First-principles data

orthorhombic yttrium scandium aluminum nitride (YScAl$_2$N$_4$) (Pmmm) | PET-OMat-S (machine-learned potential) | unit-cell volume: 89.52 Å³ | number of atoms in the cell: 8